Computed values

| Compound | Space group | Functional | Formation energy relative to the convex hull [meV atom⁻¹] | Cohesive energy per atom [eV atom⁻¹] | DOS at E_F [per eV per atom] | Sommerfeld parameter γ from the bare DOS at E_F [mJ/(mol K²)] | ρ [g/cm^3] |
|---|---|---|---|---|---|---|---|
| In2Sc3Se6 | C2/m, no. 12 | r2SCAN+rVV10 | 70 | 4.56 | 0.30 | 7.8 | 5.02 |
| Ni7Mg3B2 | R-3m, no. 166 | DFT-r2SCAN | 0.0 | 4.47 | 0.44 | 12.5 | 6.02 |